Simulation summary

[PET-MAD-S 1.6 (machine-learned potential)] ClNNa2 (P-6m2): unit cell volume = 151.6 Å³, number of formula units Z = 2
[DFT (LDA)] CrN2Zr (R-3m): unit cell volume (hexagonal axes, 12 atoms) = 117.8 Å³
[DFT-r2SCAN] Ca2GeMg2Si (P2_1/m): unit cell volume = 275.2 Å³, number of formula units Z = 2
[DFT-r2SCAN] LiB (R-3m): unit cell volume (hexagonal axes, 12 atoms) = 137.5 Å³
[MACE-MPA-0 (machine-learned potential)] spinel cadmium thioaluminate (Fd-3m): unit cell volume (Z = 8) = 1111 Å³
[DFT-PBEsol] Ge2LaO24Sr7V6 (R-3m): unit cell volume (hexagonal axes, 120 atoms) = 1339 Å³
[r2SCAN+rVV10] C16H14N2O5 (P-1): unit cell volume = 682.3 Å³, number of atoms in the cell = 74
[MACE-MPA-0 (machine-learned potential)] As4Ga2In3Sb (R3m): unit cell volume (hexagonal axes, 30 atoms) = 860.2 Å³
[DFT-PBEsol] Mg3LiCu2 (P4/mmm): unit cell volume (Z = 1) = 98.40 Å³, volume per atom = 16.40 Å³
[rVV10] Pt2S2SeTe (Pm): unit cell volume = 127.8 Å³, number of formula units Z = 1
[PET-OMat-S (machine-learned potential)] Cu3NaS4Ti (P-43m): unit cell volume (9 atoms) = 179.8 Å³
[r2SCAN+rVV10] B2F7K (Pc): unit cell volume (20 atoms) = 255.8 Å³, volume per atom = 12.79 Å³
[r2SCAN+rVV10] Bi2IrVTe6 (R-3m): unit cell volume (hexagonal axes) = 859.5 Å³, number of atoms in the cell = 30
[PET-OMAD-S (machine-learned potential)] Hg8S5Se3 (P3m1): unit cell volume = 425.6 Å³, number of atoms in the cell = 16, volume per atom = 26.60 Å³
[DFT-PBEsol] BiNaSrZn (F-43m): unit cell volume = 457.1 Å³, number of formula units Z = 4
[DFT-PBEsol] Sn4N5 (C2/m): unit cell volume = 246.0 Å³, number of atoms in the cell = 18
[DFT-r2SCAN] AlCo2Cu2GaTi2 (P-4m2): unit cell volume = 103.5 Å³, number of atoms in the cell = 8
[DFT-PBE] CuZn2GaS4 (I-42m): unit cell volume (16 atoms) = 316.7 Å³
[DFT-PBEsol] F7K3Mg2 (I4/mmm): unit cell volume (Z = 2) = 333.9 Å³
[DFT-PBEsol] Co4RhTi3 (R-3m): unit cell volume (hexagonal axes, 24 atoms) = 294.6 Å³, volume per atom = 12.27 Å³
[DFT-PBEsol] AsLa5P4 (Immm): unit cell volume (20 atoms) = 540.9 Å³
[r2SCAN-L] HfB (hafnium monoboride) (Cmcm): unit cell volume = 103.1 Å³, number of atoms in the cell = 8
[MACE-MPA-0 (machine-learned potential)] As4Ca2Co3 (P4mm): unit cell volume = 158.0 Å³, number of atoms in the cell = 9
[DFT-r2SCAN] Ca2In2Zn (Amm2): unit cell volume = 257.9 Å³, number of atoms in the cell = 10, volume per atom = 25.79 Å³
[PET-OMat-S (machine-learned potential)] Ge8TaV3 (Immm): unit cell volume (Z = 2) = 368.3 Å³
[r2SCAN+rVV10] hexagonal praseodymium(III) oxide: unit cell volume = 79.10 Å³, number of atoms in the cell = 5
[r2SCAN+rVV10] KNa2LiBr4 (Cmcm): unit cell volume (32 atoms) = 874.6 Å³
[r2SCAN+rVV10] BaBeSn2S6 (P1): unit cell volume (Z = 1) = 240.6 Å³, volume per atom = 24.06 Å³
[DFT-HSE06] Ruddlesden-Popper Ba2SnO4 (I4/mmm): unit cell volume = 228.9 Å³, number of atoms in the cell = 14, volume per atom = 16.35 Å³
[DFT-r2SCAN] C4TaV2W (P2/m): unit cell volume = 78.98 Å³, number of formula units Z = 1
[MACE-MPA-0 (machine-learned potential)] SiZr3 (P4_2/n): unit cell volume (32 atoms) = 655.0 Å³
[DFT-r2SCAN] Be2ThB2O7 (Pnma): unit cell volume = 401.8 Å³, number of formula units Z = 4